compound; symmetry; system; method; remark; E_f [eV/atom]; experimental value
ZrAu4; No. 62; -; DFT (r2SCAN); -; -0.5; -
FeRh4AgGa2; P4/mmm; -; DFT (r2SCAN); -; -0.4; -
LiLa4PdO8; Cmmm; -; DFT (r2SCAN); -; -3.0; -
Sc5ZrN4; No. 12; -; DFT (r2SCAN); -; -1.7; -
Ni2RuRe3O11F; No. 51; -; DFT (r2SCAN); -; -1.6; -
B1 TaC; -; -; rev-vdW-DF2; -; -0.7; formation enthalpy -144 kJ/mol
Ti5Te4; No. 87; no spin; r2SCAN+rVV10; -; -0.8; -
Hf6CSb; No. 148; -; DFT (r2SCAN); -; -0.4; -
LiSr2PuO6; No. 14; -; r2SCAN+U; -; -2.8; -
Fe6CSi2; No. 189; spins ferromagnetic; DFT (LDA); doubtful: it includes the strain energy of another functional's geometry; -0.3; -
SrPt2Ga3; No. 191; -; DFT (r2SCAN); -; -0.7; -
ScPu2Br6; No. 12; -; r2SCAN+rVV10; -; -1.8; -
Sc2CuSi; No. 38; -; r2SCAN+rVV10; -; -0.6; -
Ba2(BO3)I; No. 164; -; r2SCAN+rVV10; -; -2.9; -
AgPdAu2Sn16; No. 3; -; DFT-PBEsol; -; -0.1; -
K3CuS2; I41/amd; -; hybrid DFT (HSE06); doubtful: it includes the strain energy of another functional's geometry; -1.0; -
Hf2GeN4; No. 65; -; DFT (r2SCAN); -; -1.3; -
NiPtS2Br2; No. 164; -; r2SCAN+rVV10; -; -0.6; -
Er5Sb3; No. 62; -; r2SCAN+rVV10; -; -1.1; -
Cu2SnTe3; No. 36; -; DFT (r2SCAN); -; -0.2; Cu2SnTe3 (phase not stated): formation enthalpy -118.7 kJ/mol (298 K, EMF)
YKSe2; No. 164; -; PET-OMat-S+D3(BJ) (machine-learned potential); -; -1.8; -
Rb4Li2BiSb; No. 38; -; SevenNet-0+D3(BJ) (machine-learned potential); -; -0.4; -
RbNa2BS3; No. 59; -; r2SCAN+rVV10; -; -1.2; -
Cu2CrSe4; No. 40; -; SevenNet-0 (machine-learned potential); doubtful: it includes the strain energy of another functional's geometry; -0.2; -
K2InI5; No. 5; -; DFT (r2SCAN); -; -1.3; -
Si3B22C4; No. 1; -; DFT (r2SCAN); -; -0.1; -
LiTaS3; Pnma; -; MACE-MPA-0+D3(BJ) (machine-learned potential); -; -1.1; -
MgTiRh; P4/nmm; -; r2SCAN+rVV10; -; -0.6; -
K3GaV2O8; No. 5; -; DFT (r2SCAN); -; -2.4; -
Sc2NiCu; No. 225; -; DFT (r2SCAN); -; -0.4; -
InTa2N2; No. 164; -; DFT (r2SCAN); -; -0.7; -
Hg2Co2O2(SO4)2·H2O; No. 57; -; r2SCAN+U; -; -1.3; -